Simulation summary

Within r2SCAN with HSE06 band edges, a vacant Zr site in monoclinic Ca₂HfZrO₆ (#14) is found to have a (0/1+) thermodynamic transition level above the valence band edge of 1.49 eV, a (0/1+) thermodynamic transition level below the conduction band edge of 4.36 eV, a (3-/0) thermodynamic transition level above the valence band edge of 1.74 eV, a (3-/0) thermodynamic transition level below the conduction band edge of 4.12 eV, a (4-/3-) thermodynamic transition level above the valence band edge of 1.88 eV and a (4-/3-) thermodynamic transition level below the conduction band edge of 3.98 eV.

F on O's site next to Mg on Hf's site in monoclinic HfO2 (P21/c) was studied in DFT-HSE06 (remark: the host may rearrange around F_O–Mg_Hf(+1)), where its (1-/1+) thermodynamic transition level above the valence band edge equals 1.07 eV and its (1-/1+) thermodynamic transition level below the conduction band edge equals 4.62 eV.

Ca-site La in monoclinic Ca₄Nb₂O₉ (#14) (site 4e at 0.29 0.5 0.77) was studied in DFT-HSE06 (remark: further charges may be stable), where its (0/1+) thermodynamic transition level above the valence band edge equals 4.53 eV and its (0/1+) thermodynamic transition level below the conduction band edge equals 0.42 eV.

Within r2SCAN with HSE06 band edges, a vacant Ga site in triclinic ZnGa₃ON₃ (#1) (site 1a at 0.5 0.0 0.51) (remark: further charges may be stable) is found to have a (1+/3+) thermodynamic transition level above the valence band edge of 0.84 eV, a (1+/3+) thermodynamic transition level below the conduction band edge of 1.77 eV, a (0/1+) thermodynamic transition level above the valence band edge of 1.23 eV, a (0/1+) thermodynamic transition level below the conduction band edge of 1.38 eV, a (1-/0) thermodynamic transition level above the valence band edge of 1.43 eV and a (1-/0) thermodynamic transition level below the conduction band edge of 1.18 eV.

Y on Cu's site in Y3CuGeS7 (P63) was studied in DFT-HSE06 (remark: further charges may be stable), where its (0/2+) thermodynamic transition level above the valence band edge equals 2.26 eV and its (0/2+) thermodynamic transition level below the conduction band edge equals 0.60 eV.

As-site O in chalcopyrite GaAlAs₂ was studied in DFT-HSE06, where its (1-/1+) thermodynamic transition level above the valence band edge equals 1.22 eV and its (1-/1+) thermodynamic transition level below the conduction band edge equals 0.86 eV.

A S-on-Tl antisite in rhombohedral TlBiS₂ (#166) was studied in DFT-HSE06 (remark: further charges may be stable), where its (0/1+) thermodynamic transition level above the valence band edge equals 0.83 eV and its (0/1+) thermodynamic transition level below the conduction band edge equals 0.00 eV.

Within DFT-HSE06, As-site S in monoclinic ZnAs₂ (site 4e at 0.07 0.74 0.89) (remark: further charges may be stable) is found to have a (1-/1+) thermodynamic transition level above the valence band edge of 0.82 eV and a (1-/1+) thermodynamic transition level below the conduction band edge of 0.10 eV.

Within DFT-HSE06, a vacant Te site in monoclinic Cu₂ZnSiTe₂S₂ (#5) is found to have a (0/2+) thermodynamic transition level above the valence band edge of 0.17 eV and a (0/2+) thermodynamic transition level below the conduction band edge of 1.61 eV.

Within DFT-HSE06, Si-site Cr in non-crystalline Si–O (33.3 at.% Si and 66.7 at.% O) (mean over sites) (remark: this method failed its lab check; a learned potential made the glass; HSE06 spreads holes too much in silica; often metastable) is found to have a (1+/2+) thermodynamic transition level above the valence band edge of -0.45 eV and a (1+/2+) thermodynamic transition level below the conduction band edge of 7.95 eV.

Within DFT-HSE06, P-site Se in hexagonal SrCaP₂ (#189) (site 4h at 1/3 2/3 0.31) is found to have a (0/1+) thermodynamic transition level above the valence band edge of 0.23 eV, a (0/1+) thermodynamic transition level below the conduction band edge of 0.91 eV, a (1-/0) thermodynamic transition level above the valence band edge of 0.49 eV and a (1-/0) thermodynamic transition level below the conduction band edge of 0.65 eV.

A vacant O site in orthorhombic La₃AlO₆ (#36) (site 8b at 0.16 0.01 0.27) was studied in r2SCAN with HSE06 band edges, where its (2-/1-) thermodynamic transition level above the valence band edge equals 5.39 eV and its (2-/1-) thermodynamic transition level below the conduction band edge equals 0.41 eV.

Interstitial Cu in non-crystalline Zr–Al–O (18.2 at.% Zr, 18.2 at.% Al and 63.6 at.% O) (mean over sites) was studied in DFT-HSE06 (remark: this method failed its lab check; a learned potential made the glass; the carrier often lies away from the defect), where its (0/1+) thermodynamic transition level above the valence band edge equals 4.56 eV and its (0/1+) thermodynamic transition level below the conduction band edge equals 0.71 eV.

Be on a lattice site adjacent to B on a lattice site in cubic diamond (C) was studied in DFT-r2SCAN, where its (1-/0) thermodynamic transition level above the valence band edge equals 0.42 eV and its (2-/1-) thermodynamic transition level above the valence band edge equals 2.87 eV.

The Mg self-interstitial in rhombohedral MgSnO₃ (#161) was studied in r2SCAN with HSE06 band edges (remark: further charges may be stable), where its (1+/2+) thermodynamic transition level above the valence band edge equals 3.98 eV, its (1+/2+) thermodynamic transition level below the conduction band edge equals 0.16 eV, its (0/1+) thermodynamic transition level above the valence band edge equals 4.10 eV and its (0/1+) thermodynamic transition level below the conduction band edge equals 0.04 eV.

Interstitial H in BaWO₄-II was studied in DD-RSH-CAM, where its (0/1+) thermodynamic transition level above the valence band edge equals 4.61 eV, its (0/1+) thermodynamic transition level below the conduction band edge equals 1.93 eV, its (1-/0) thermodynamic transition level above the valence band edge equals 5.95 eV and its (1-/0) thermodynamic transition level below the conduction band edge equals 0.59 eV.

Within r2SCAN+rVV10 with HSE06 band edges, Se-site Br in triclinic InSe₃ (#1) (site 1a at 0.56 0.9 0.86) is found to have a (1-/1+) thermodynamic transition level above the valence band edge of 0.94 eV and a (1-/1+) thermodynamic transition level below the conduction band edge of 0.46 eV.

Within r2SCAN with HSE06 band edges, Ca-site Dy in trigonal Ca₃Cu₂Zn₂As₄ (#164) (site 1a at 0 0 0) (remark: 4f levels left out) is found to have a (0/1+) thermodynamic transition level above the valence band edge of 0.61 eV and a (0/1+) thermodynamic transition level below the conduction band edge of 0.06 eV.

Within DFT-HSE06, In-site Sn in hexagonal InAlO₃ (#194) (remark: further charges may be stable) is found to have a (0/1+) thermodynamic transition level above the valence band edge of 4.01 eV and a (0/1+) thermodynamic transition level below the conduction band edge of 0.04 eV.

Interstitial H in chalcopyrite CdSnP₂ was studied in DD-RSH-CAM, where its (0/1+) thermodynamic transition level above the valence band edge equals 1.23 eV and its (0/1+) thermodynamic transition level below the conduction band edge equals 0.00 eV.

Within r2SCAN with HSE06 band edges, the W self-interstitial in rhombohedral ScWN₃ (#161) (remark: further charges may be stable) is found to have a (4+/6+) thermodynamic transition level above the valence band edge of 1.65 eV, a (4+/6+) thermodynamic transition level below the conduction band edge of 0.79 eV, a (3+/4+) thermodynamic transition level above the valence band edge of 2.40 eV, a (3+/4+) thermodynamic transition level below the conduction band edge of 0.04 eV, a (2+/3+) thermodynamic transition level above the valence band edge of 2.42 eV and a (2+/3+) thermodynamic transition level below the conduction band edge of 0.02 eV.

Within DFT-HSE06, a vacant O site in rhombohedral Sr₆YAl(BO₃)₆ (#148) (site 18f at 0.01 0.26 0.2) is found to have a (0/2+) thermodynamic transition level above the valence band edge of 3.87 eV, a (0/2+) thermodynamic transition level below the conduction band edge of 2.95 eV, a (1-/0) thermodynamic transition level above the valence band edge of 6.03 eV, a (1-/0) thermodynamic transition level below the conduction band edge of 0.79 eV, a (2-/1-) thermodynamic transition level above the valence band edge of 6.35 eV and a (2-/1-) thermodynamic transition level below the conduction band edge of 0.47 eV.

O-site F in fergusonite HoTaO₄ (#15) (site 8f at 0.16 0.29 0.66) was studied in DFT-HSE06 (remark: 4f levels left out), where its (0/1+) thermodynamic transition level above the valence band edge equals 4.76 eV, its (0/1+) thermodynamic transition level below the conduction band edge equals 0.96 eV, its (1-/0) thermodynamic transition level above the valence band edge equals 4.97 eV and its (1-/0) thermodynamic transition level below the conduction band edge equals 0.74 eV.

Mo on Y's site in Y2MoO3(SeO3)3 (P-1) (site 2i at 0.2 0.18 0.17) was studied in r2SCAN with HSE06 band edges, where its (2+/3+) thermodynamic transition level above the valence band edge equals 1.13 eV, its (2+/3+) thermodynamic transition level below the conduction band edge equals 3.06 eV, its (1+/2+) thermodynamic transition level above the valence band edge equals 1.44 eV, its (1+/2+) thermodynamic transition level below the conduction band edge equals 2.74 eV, its (0/1+) thermodynamic transition level above the valence band edge equals 2.87 eV and its (0/1+) thermodynamic transition level below the conduction band edge equals 1.31 eV.

Within r2SCAN with HSE06 band edges, Eu on Zn's site in ZnGeAsP (Cc) (remark: further charges may be stable) is found to have a (0/1+) thermodynamic transition level above the valence band edge of 0.35 eV and a (0/1+) thermodynamic transition level below the conduction band edge of 1.26 eV.

Within DFT-HSE06, a Te-on-Zn antisite in monoclinic Zn₂MoO₄(TeO₃) (#4) (site 2a at 0.02 0 0.26) is found to have a (2+/4+) thermodynamic transition level above the valence band edge of 0.91 eV, a (2+/4+) thermodynamic transition level below the conduction band edge of 3.89 eV, a (0/2+) thermodynamic transition level above the valence band edge of 3.07 eV, a (0/2+) thermodynamic transition level below the conduction band edge of 1.73 eV, a (2-/0) thermodynamic transition level above the valence band edge of 4.01 eV and a (2-/0) thermodynamic transition level below the conduction band edge of 0.79 eV.

Within r2SCAN with HSE06 band edges, interstitial H in ZnZrNb2O8 (P2) is found to have a (0/1+) thermodynamic transition level above the valence band edge of 4.19 eV, a (0/1+) thermodynamic transition level below the conduction band edge of 0.67 eV, a (1-/0) thermodynamic transition level above the valence band edge of 4.36 eV and a (1-/0) thermodynamic transition level below the conduction band edge of 0.50 eV.

Interstitial H in rock salt BaS (#225) was studied in DFT-HSE06, where its (1-/1+) thermodynamic transition level above the valence band edge equals 2.16 eV and its (1-/1+) thermodynamic transition level below the conduction band edge equals 0.96 eV.

Within r2SCAN with HSE06 band edges, Se-site F in monoclinic FeSbSe (#14) is found to have a (0/1+) thermodynamic transition level above the valence band edge of 0.44 eV, a (0/1+) thermodynamic transition level below the conduction band edge of 0.73 eV, a (1-/0) thermodynamic transition level above the valence band edge of 0.86 eV and a (1-/0) thermodynamic transition level below the conduction band edge of 0.31 eV.

Within r2SCAN+rVV10 with HSE06 band edges, As-site Se in tetragonal Sr₄SbAsO (#107) (remark: further charges may be stable) is found to have a (0/1+) thermodynamic transition level above the valence band edge of 1.73 eV and a (0/1+) thermodynamic transition level below the conduction band edge of 0.01 eV.

Ga-site Si in tetragonal Sr₂GaNbO₆ (#87) was studied in DD-RSH-CAM (remark: further charges may be stable), where its (0/1+) thermodynamic transition level above the valence band edge equals 4.91 eV and its (0/1+) thermodynamic transition level below the conduction band edge equals 1.22 eV.

S on O's site in C6H5K2NaO7 (P-1) (site 2i at 0.41 0.09 0.2) was studied in r2SCAN+rVV10 with HSE06 band edges (remark: further charges may be stable), where its (1+/2+) thermodynamic transition level above the valence band edge equals 0.22 eV, its (1+/2+) thermodynamic transition level below the conduction band edge equals 6.02 eV, its (0/1+) thermodynamic transition level above the valence band edge equals 1.04 eV and its (0/1+) thermodynamic transition level below the conduction band edge equals 5.20 eV.